Within revTPSS, spinel CdCr2O4 is found to have a spin magnetic moment of Cr of 2.38 μ_B.
Within r2SCAN+D4, A15 Cr3Ga is found to have a spin magnetic moment of Cr of 2.91 μ_B.